Calculated properties

PBEsol + spin-orbit coupling predicts that Ta2N (ditantalum nitride) [P-31m] has a Fermi-surface rms of the electron group velocity of 0.48 ×10⁶ m/s, an Allen–Dynes logarithmically averaged phonon energy of 17 meV, an α²F(ω)/ω-weighted RMS phonon energy of 27 meV, a product λ⟨ω²⟩ of electron-phonon coupling strength and mean-square phonon energy of 280 meV², a median phonon energy weighted by α²F(ω)/ω of 16 meV and a ħω_max of 79 meV. r2SCAN meta-GGA predicts that Zn11Rh2 [I-43m] has a Fermi-surface rms of the electron group velocity of 0.65 ×10⁶ m/s, an Allen–Dynes logarithmically averaged phonon energy of 12 meV, an α²F(ω)/ω-weighted RMS phonon energy of 15 meV, a product λ⟨ω²⟩ of electron-phonon coupling strength and mean-square phonon energy of 89 meV², a median phonon energy weighted by α²F(ω)/ω of 13 meV and a ħω_max of 31 meV.